We ran r2SCAN meta-GGA on TlBiF₄ (R3̄m) and found that its unit cell volume (hexagonal axes, Z = 3) is 330.1 Å³ and its volume per atom is 18.34 Å³.